compound; symmetry; case; functional; remark; result
CrNb3(PO4)6; R3; -; r2SCAN+U; -; "shear elastic modulus 43.8 GPa; Young's modulus (Y) 108 GPa; lateral contraction ratio ν 0.23; ρ 3.14 g/cm^3; bulk modulus 64.5 GPa; elastic anisotropy index Aᵁ 1.5"
tetragonal Ba3CaS4; P4/mmm; -; r2SCAN+rVV10; -; "DOS effective mass md* of the conduction band 0.70 mₑ; CB effective density of states at 300 K 1.5e+19 cm^-3; energy distance from the lowest conduction band to the next 0.00 eV; effective mass of holes 0.91 mₑ; density of states effective mass of holes 3.0 mₑ; effective DOS Nv (T = 300 K) 1.3e+20 cm^-3"
trigonal SrAg2Se2; P-3m1; -; r²SCAN; without LO-TO splitting; highest Γ-point phonon frequency 165 cm^-1
triclinic Ni2Pd4Cu3In3(02-1) surface; P-1; no spin; r²SCAN; -; work function Φ 4.6 eV
orthorhombic Cu2SnSeS2; Cmc21; -; HSE; -; "computed min. direct gap 0.60 eV; computed SOC-corrected band gap 0.60 eV; computed lowest direct bandgap including spin-orbit interaction 0.60 eV"
monoclinic Na3Mn2Se4; C2/c; -; r2SCAN+rVV10; -; "average QTAIM charge of Na 0.86 e; average QTAIM charge of Mn 1.06 e; average QTAIM charge of Se -1.17 e"
Mg2VNi3Bi3; Cc; -; r²SCAN; -; paramagnetic Curie–Weiss temperature -481 K
orthorhombic InGaSSe; Pmn21; -; r²SCAN; doubtful: it relaxed to a cell whose proportions differ from the given one's by over 8%; "average high-frequency dielectric constant 8.110; zero-frequency electronic refractive index (directional average) 2.848"